First-principles data

With r2SCAN, we obtain for Ba3 Cu1 Sb3 Zn1 (No. 174) a magnetic moment per formula unit of 0.00 μB. With r2SCAN+D4, we obtain for dilithium selenide (No. 62) a net moment of 0.00 μB per formula unit. With r2SCAN, we obtain for Al1 Cu1 Ta1 (No. 63) a total magnetic moment of 0.00 μB/formula unit. With r2SCAN, we obtain for Cd2 O6 Rb2 Te1 (No. 12) a total magnetic moment of 0.00 μB per formula unit.